Calculated properties

Q: What does r²SCAN give for crystalline Ir3Nb on amorphous Al2O3 with 2 O/nm² between them (remark: a learned potential made the glass)?
A: The work function of the separated electrode is 5.044 eV and the W_sep (unrelaxed) is 2.563 J m-2.